When indium sulfide (Pbcn) is calculated with MACE-MPA-0 (machine-learned potential), the lowest optical phonon at the zone centre (negative if imaginary) is 55.48 cm⁻¹.

When RbAuGeS3 (C2/m) is calculated with r2SCAN+rVV10, the quadrupole coupling size (Ge) is 33.2 MHz and the highest NQR line (Ge) is 5.08 MHz.

When Nb3N2 (R-3c) is calculated with r2SCAN+DMFT at 600 K, the magnetic ions' share of the states at the poorer edge of the gap by DMFT, taken as 0 if there is no gap or a wide band sets it is 0.00 %.

When ScMg5 (Cmmm) is calculated with r2SCAN, the colour CIELAB (L*) is 87, the colour CIELAB (a*) is -1, the colour CIELAB (b*) is 2 and the colour CIELAB (C*) is 3.